DFT results

## SrZn2Sn2 (100) surface [P2_1/m], 9.4-Å-thick slab
HSEsol results
WF: 3.9 eV

## AlIn3S2Se4 [Cm], in the AlGa3S2Se4 lattice
DFT-r2SCAN results
remark: without LO-TO splitting
highest Γ-point phonon frequency: 487 cm^-1

## PdCu3Al2 [C2/m]
DFT-r2SCAN results
real relative permittivity (n² − k²) at 633 nm: -7.9
absorptive part ε2 of the complex permittivity for 633 nm light: 8.7

## C22H14 [P2_1], N_C defect, Wyckoff 2a, (x, y, z) = (0.4, 0.46, 0.58), μi fixed by the compound's decomposition products
r²SCAN+rVV10 with HSE06 band edges results
formation energy (charge +1, Fermi level at VBM): 0.21 eV
formation energy (charge 0, Fermi level at VBM): 1.40 eV